Computed values

At the r²SCAN level, the (011) surface of SrCaPd2Zn (Imm2) (ending in Sr over Pd) shows a WF of 2.63 eV.
At the r²SCAN level, Ni3Sn4 (No. 12) shows a magnetization M of 0.00 μ_B/atom.
At the AM05 level, K3TaSe4 (I-42m) (remark: doubtful: it includes the strain energy of another functional's geometry) shows a formation energy per atom of -1.01 eV per atom.
According to r²SCAN, Ni2RhSb (No. 123) has a mean atoms-in-molecules (AIM) charge on Ni of -0.01 e, a mean atoms-in-molecules (AIM) charge on Rh of -0.48 e and a mean atoms-in-molecules (AIM) charge on Sb of 0.49 e.
At the r2SCAN+rVV10 level, Co5PtSe12 (C2/m) shows a resistivity–mean free path product along the worst axis of 70.6 ×10⁻¹⁶ Ω m².
At the r²SCAN level, NaNS2O4F2 (P21/c) shows an EFG Vzz (Na) of 0.49 ×10²¹ V/m², an EFG asymmetry parameter η at the Na site of 0.95, a magnitude of e²qQ/h at the Na site of 1.22 MHz, a highest-frequency Na NQR line of 0.698 MHz, an EFG Vzz (N) of 9.18 ×10²¹ V/m² and an EFG asymmetry parameter η at the N site of 0.62.
At the r²SCAN level, Ir3Be/a-HfO2 (remark: a learned potential made the glass; this method failed a lab check: effective work function on HfO₂) shows an effective work function of the metal on the dielectric of 4.467 eV.
According to r²SCAN, CaGeIr (No. 14) has a minimum iridium–germanium bond distance d_min of 2.40 Å and a minimum calcium–iridium bond distance d_min of 2.98 Å.
According to r2SCAN+rVV10, Cs3In2Sb2 (Immm) has a magnetization M of 0.00 μ_B/atom.
According to rev-vdW-DF2, MnTe4Ti (No. 12) (+1.6% biaxial strain in the (100) plane, other dimensions held) has a density of states within about 0.2 eV of the Fermi energy of 0.609 states/eV per atom, a spin polarization ratio near the Fermi energy of 19.48 %, a highest spin moment of any atom of 3.077 Bohr magnetons, an energy relative to the unstrained structure of 2.830 meV atom⁻¹ and a mean in-plane stress (negative in compression) of 1.097 GPa.
According to r²SCAN, Al5Cu12Y2 (No. 166) has an EFG Vzz (Y) of 1.53 ×10²¹ V/m² and an EFG asymmetry parameter η at the Y site of 0.00.
At the r2SCAN+rVV10 level, Sr(OH)Cl·4H2O (No. 2) shows a bulk/shear modulus ratio of 2.66, a longitudinal elastic wave velocity (vl) of 4.84 km/s, a transverse sound velocity of 2.42 km/s, a mean acoustic wave velocity of 2.71 km/s, a ΘD of 380 K and a minimum lattice thermal conductivity of 1.2 W/(m K).
According to r²SCAN, titanium diarsenide (TiAs2) (No. 58) has a r2SCAN product λ⟨ω²⟩ of EPC constant and mean square phonon frequency of 107 meV² and an Allen–Dynes logarithmic average frequency of 20.1 meV.
According to HSE, O on N's site next to Zn on Al's site in wurtzite AlN (P63mc) (remark: shallow levels aren't counted) has a max. stable charge state of 1 e and a lowest charge at which the defect is stable of 0 e.
At the r2SCAN+rVV10 with HSE06 band edges level, Pm-3m RbAu(110) on Pm-3m CsCl(110) shows a valence-band offset (film minus the substrate) of 4.20 eV and a conduction-band offset (film minus the substrate) of -2.21 eV.
According to r²SCAN, MoNbV (No. 107) has a volume of 15.6 Å³ per atom.
At the HSE level, C11H12Cl3N2O2PS (No. 2) shows a computed VBM–CBM gap of 4.26 eV.
According to vdW-DF2, Sn3Si2C3 (Fmm2) has a density of states within about 0.2 eV of the Fermi energy of 0.559 states/eV per atom.
According to r²SCAN, Au4CuMg (No. 12) has a magnitude of e²qQ/h at the Cu site of 6.75 MHz and a highest-frequency Cu NQR line of 3.82 MHz.
At the GGA-PBEsol level, BiCuO8W2 (No. 1) (+1% biaxial strain in the (001) plane) (remark: without LO-TO splitting) shows a top zone-centre optical mode of 871 cm-1.
At the r2SCAN+rVV10 level, C2H12ClNNa2O8P2 (No. 11) shows an elastic constant C46 of -1.4 GPa.
According to r2SCAN+rVV10, amorphous Al0.36La0.33Hf0.31OxNy (N/(N+O) = 0.26) (remark: a learned potential made the glass) has a volumetric mass density of 6.423 g/cc, an elastic modulus (E) of 114.239 GPa, an average coordination number of the cations of 5.430, a mean nearest-neighbour bond distance of 2.194 Å and a per-atom formation energy of -3.002 eV per atom.
At the Boltzmann equation in r2SCAN+rVV10 level, As3P4Si4Sn3 (No. 174) (temperature: 300) shows a lattice thermal conductivity (κxx + κyy + κzz)/3 at 300 K (r2SCAN, BTE) of 31.20 W/(m K), a mode-averaged phonon linewidth normalized by frequency at 300 K in r2SCAN with van der Waals corrections of 0.5 % and a fractional contribution of intermode tunnelling to κph at T = 300 K from the phonon Boltzmann equation in r2SCAN of 2.28 %.
According to r2SCAN+rVV10, aluminum monoselenide (AlSe) (No. 187) has a volume of 25.0 Å³ per atom.